With HSE (33% exact exchange) defect energies in mass action, we obtain for ZnTe:As (10% CdTe, [As] = 10^17.85 cm⁻³, growth temperature 1000 °C, anion share 0.5) a common logarithm of the number of holes per cubic centimeter of 17.73, a log10 of the compensating charge concentration in cm⁻³ of 13.21 and a dopant chemical potential relative to saturation of -0.759 eV. With r²SCAN+D4, we obtain for H$_{2}$Se$_{4}$TiZn [No. 2] a formation energy of -0.60 eV/atom. With r2SCAN meta-GGA, we obtain for the (100) surface of titanium nitride (TiN) a dissociative adsorption barrier of gas-phase H$_{2}$ (r2SCAN) of 0.82 eV, a kinetic barrier to dissociation of surface-bound H$_{2}$ with the r2SCAN meta-GGA of 0.90 eV, a transition-state (TS) energy for H$_{2}$ splitting at the r2SCAN level of 0.82 eV, an adsorption energy of intact H$_{2}$ (r²SCAN) of -0.08 eV and an E$_{ads}$(dissociated H$_{2}$, adjacent fragments, r2SCAN) of 0.74 eV. Calculations on CN$_{3}$ScTi$_{3}$ [No. 221] with r2SCAN meta-GGA yield a mass density of 5.02 g cm⁻³, a signed distance to the hull of all other phases (positive above) of 14 meV atom⁻¹, a cohesive energy of 6.78 eV/atom and an electronic density of states at the Fermi level N(E$_{F}$) of 0.31 per eV per atom. Calculations on Au$_{2}$Cd$_{3}$La [No. 191] with r2SCAN meta-GGA yield a formation energy of -0.49 eV/atom. With r2SCAN meta-GGA, we obtain for Be$_{15}$Ni$_{8}$Ta$_{6}$ [No. 225] a magnetic moment of 0.00 μB per atom. With HSE06 hybrid DFT, we obtain for AgHgI$_{4}$K [No. 82] a calculated energy gap of 2.71 eV. In the lab, VN (Fm-3m) shows a density of 6.102 g/cm³ (NaCl type, X-ray density) and a cohesive energy of 6.395 eV per atom (NaCl type). Calculations on rock-salt VN [Fm-3m] with r2SCAN meta-GGA yield a mass density of 6.05 g cm⁻³, a cohesive energy of 5.95 eV/atom and an electronic density of states at the Fermi level N(E$_{F}$) of 0.801 per eV per atom.